First-principles data

At the DFT-PBEsol level, La8Bi2As3PTe2 [C2/m] shows a longitudinal wave speed c$_{L}$ in a polycrystal of 4.056 km s⁻¹, a transverse elastic wave velocity in the polycrystal of 2.284 km s⁻¹ and a Debye temperature from elastic wave velocities of 241.3 K.
At the PET-MAD-S 1.6 (machine-learned potential) level, Li3OI [Pm-3m] shows a longitudinal wave speed c$_{L}$ in a polycrystal of 4.719 km s⁻¹, a transverse elastic wave velocity in the polycrystal of 2.724 km s⁻¹ and a Debye temperature from elastic wave velocities of 372.4 K.
According to DFT-PBEsol, TaWMoCo$_{5}$ [Amm2] has a longitudinal wave speed c$_{L}$ in a polycrystal of 5.690 km s⁻¹, a transverse elastic wave velocity in the polycrystal of 2.888 km s⁻¹ and a Debye temperature from elastic wave velocities of 418.9 K.
According to DFT-PBEsol, Ba$_{3}$SrN$_{4}$Cl$_{2}$ [P1] has a longitudinal wave speed c$_{L}$ in a polycrystal of 3.920 km s⁻¹, a transverse elastic wave velocity in the polycrystal of 2.142 km s⁻¹ and a Debye temperature from elastic wave velocities of 254.8 K.